Simulation summary

crystal & symmetry & method & result \\
\hline
strontium magnesium fluoride & P2$_{1}$ & SCAN & unit cell volume (Z = 12) 933.8 Å³ \\
chalcanthite (CuSO$_{4}$·5H$_{2}$O) & - & MS2 & unit cell volume (42 atoms) 366.7 Å³ \\
γ-tungsten trioxide & - & r²SCAN+rVV10 & unit cell volume 418.7 Å³; number of atoms in the cell 32 \\
BaSrAgP & F-43m & DFT-PBEsol & unit cell volume (16 atoms) 443.9 Å³ \\
Al$_{3}$InAsSb$_{3}$ & Pm & PET-OMAD-S (machine-learned potential) & unit cell volume (8 atoms) 230.0 Å³ \\
L21 ZrPd$_{2}$In & - & rMS-RPBEl & unit cell volume 285.2 Å³; number of formula units Z 4 \\
Rh$_{5}$B$_{4}$ & P6$_{3}$/mmc & MACE-MPA-0 (machine-learned potential) & unit cell volume 196.5 Å³; number of formula units Z 2 \\
Sr4ZnIn2 & R-3m & DFT-r2SCAN & unit cell volume (hexagonal axes) 782.7 Å³; number of atoms in the cell 21; volume per atom 37.27 Å³ \\
NaLiCl2 & P-4n2 & r²SCAN+rVV10 & unit cell volume (8 atoms) 162.6 Å³ \\
Fe3PbSi2 & P-6m2 & DFT-HSE06 & unit cell volume (Z = 1) 99.73 Å³ \\
rutile-type calcium bromide & - & DFT-PBE & unit cell volume 207.7 Å³; number of formula units Z 2 \\
Hg$_{2}$CrO$_{3}$ & C2/c & PBE+U & unit cell volume (Z = 8) 713.8 Å³; volume per atom 14.87 Å³ \\
Li2TiN2 & P-3m1 & r²SCAN+D3(BJ)-ATM & unit cell volume 43.11 Å³; number of formula units Z 1 \\
Mn2Fe3Ni3 & P4mm & MEAM (force field) & unit cell volume (Z = 1) 93.30 Å³ \\
beta-silver telluride & - & r²SCAN+rVV10 & unit cell volume 269.8 Å³; number of atoms in the cell 12 \\
lanthanum trihydride & Fm-3m & SevenNet-0 (machine-learned potential) & unit cell volume (16 atoms) 172.7 Å³ \\
HfZr$_{3}$Co$_{4}$Ni$_{4}$In$_{4}$ & P-43m & HSE12s & unit cell volume 253.9 Å³; number of atoms in the cell 16 \\
BaTeS3 & Pnma & r²SCAN+rVV10 & unit cell volume 564.8 Å³; number of atoms in the cell 20; volume per atom 28.24 Å³ \\
PdSn2 & Fm-3m & DFT-PBE & unit cell volume 281.3 Å³; number of atoms in the cell 12 \\
Sr$_{2}$CuZn & R3m & PET-MAD-S 1.6 (machine-learned potential) & unit cell volume (hexagonal axes, 12 atoms) 396.9 Å³ \\
ZrAg & Pm-3m & DFT-PBEsol & unit cell volume (Z = 1) 39.01 Å³ \\
Cs2KMoBrCl5 & No. 107 & BLYP & unit cell volume (Z = 2) 691.6 Å³ \\
Hf$_{2}$InP & P6$_{3}$/mmc & DFT-r2SCAN & unit cell volume 164.5 Å³; number of atoms in the cell 8 \\
KSrAlH$_{6}$ & F-43m & DFT-r2SCAN & unit cell volume 446.4 Å³; number of atoms in the cell 36 \\
MgNi$_{10}$P$_{3}$ & Fm-3m & DFT-r2SCAN & unit cell volume (Z = 8) 1316 Å³ \\
YCd$_{3}$ & Fm-3m & WC & unit cell volume (Z = 4) 348.6 Å³ \\
SrCaSe$_{4}$ & C2 & DFT-HSE06 & unit cell volume 332.8 Å³; number of formula units Z 2 \\
Lu$_{4}$Ti$_{3}$O$_{12}$ & R-3 & MACE-MPA-0 (machine-learned potential) & unit cell volume (hexagonal axes, Z = 3) 643.9 Å³ \\
magnesium plumbide & Fm-3m & DFT-PBEsol & unit cell volume (12 atoms) 322.8 Å³ \\
Y8Si11 & P-6m2 & DFT-r2SCAN & unit cell volume (19 atoms) 426.7 Å³ \\
OsCoSn4 & I422 & optB86b-vdW & unit cell volume 228.6 Å³; number of atoms in the cell 12 \\
AlN & F-43m & DFT (LDA) & unit cell volume 81.33 Å³; number of atoms in the cell 8 \\